Pd2In (space group Fd-3m) (with the lattice vectors of Ni2In) was studied in N12-SX, where its calculated bandgap equals 0.00 eV.